DFT results

formula & symmetry & system & method & remark & result \\
\hline
CoLaN$_{3}$ & P$\bar{1}$, no. 2 & - & r2SCAN & - & electrons per atom (filled shells, La 5d) 1.5; band centre from the valence band top (filled shells, La 5d) -3.38 eV; electrons per atom (filled shells, La 4f) 0.2; band centre from the valence band top (filled shells, La 4f) -2.27 eV; electrons per atom (filled shells, Co 3d) 7.5; band centre from the valence band top (filled shells, Co 3d) -2.02 eV \\
AlBaF$_{6}$ & R$\bar{3}$m, no. 166 & - & r2SCAN & - & unscreened plasma energy of free electrons 0.68 eV; least unscreened plasma energy over polarisations 0.41 eV; lowest plasmon 1.59 eV; width of clear window above plasmon 9.16 eV; sunlight absorbed by an opaque piece 84 %; daylight through a 10 nm film 99 % \\
Fe$_{2}$Ba$_{2}$LiN$_{3}$ (110) surface & C2/c, no. 15 & N-terminated, with Fe beneath & r2SCAN & - & empty surface states below conduction bottom 0.60 eV; tensile surface stress averaged over directions 0.0 N/m \\
Au2Cu3 & R-3m & - & SOGGA & - & density of states within about 0.2 eV of the Fermi level 0.304 states/eV per atom \\
AcNaRb$_{2}$Br$_{6}$ & P2$_{1}$/c, no. 14 & - & r2SCAN+rVV10 & - & formation energy -2.09 eV/atom \\
Mo$_{2}$SnO$_{7}$ & P2$_{1}$/c, no. 14 & - & r2SCAN+rVV10 & - & largest atomic moment 0.06 μB; magnetisation 0.01 T; size of the spin polarisation at Fermi level 18 % \\
FrHPO$_{3}$F & P$\bar{1}$, no. 2 & - & r2SCAN & - & nearest neighbours (H–O) 1.02 Å; nearest neighbours (P–O) 1.48 Å; nearest neighbours (P–F) 1.59 Å; nearest neighbours (Fr–O) 3.11 Å \\
Ga$_{4}$HgSb$_{4}$Te & R3m, no. 160 & Si on the Ga site, site 3a at 0 0 0.4 & DD-RSH-CAM & - & transition level above valence band (+1/0) 0.69 eV; transition level below conduction band (+1/0) 0.00 eV \\
Sc$_{3}$AsS & P2$_{1}$/m, no. 11 & - & HSE06 & doubtful: it includes the strain energy of another functional's geometry & formation energy -1.47 eV/atom \\
MnCdCaF$_{6}$ & P4$_{2}$nm, no. 102 & - & r2SCAN+U & - & nearest neighbours (Mn–F) 2.12 Å; nearest neighbours (Cd–F) 2.21 Å; nearest neighbours (Ca–F) 2.23 Å \\
MgCu$_{2}$Se$_{2}$ & Pnnm, no. 58 & - & r2SCAN & - & distance to the next valence band 0.00 eV \\
HgHf2Zr3Ta2O16 & P1 & - & r2SCAN & - & volume 11.2 Å³/atom \\